Computed values

Calculations on Cr2MoO9 in P4/mmm, tetragonal with DFT-PBEsol yield a volume of the conventional unit cell of 147.1 Å³ and a number of formula units Z of 1.